At the PBEsol level, ClF<sub>2</sub>K (P6<sub>3</sub>/mmc, #194) shows a conventional cell volume of 182.7 Å³, a number of formula units Z of 2 and a volume per atom of 22.84 Å³.
At the r²SCAN+rVV10 level, Cu<sub>2</sub>HgSSe<sub>3</sub>Sn (Cm, #8) shows a unit cell volume of 374.9 Å³ and a number of atoms in the cell of 16.
At the r²SCAN, at 300 K with vibrations level, pyrite FeS2 (Pa-3) shows a cell volume (12 atoms) of 159.4 Å³.
According to r²SCAN+rVV10, B<sub>2</sub>CuLaRu (I-4m2, #119) has a unit cell volume of 145.5 Å³ and a number of formula units Z of 2.
According to r2SCAN, BaWN3 (C2/m) has a cell volume (Z = 4) of 337.6 Å³.
According to r2SCAN, BiLa<sub>3</sub>O<sub>6</sub> (P2<sub>1</sub>/m, #11) has a cell volume of 324.6 Å³, a number of formula units Z of 2 and a volume per atom of 16.23 Å³.
According to r²SCAN+rVV10, CsORb (R3m, #160) has a unit cell volume (hexagonal axes) of 264.9 Å³ and a number of formula units Z of 3.
At the optB88-vdW level, GeO<sub>8</sub>Si<sub>3</sub> (R-3, #148) shows a cell volume (hexagonal axes) of 287.6 Å³ and a number of formula units Z of 3.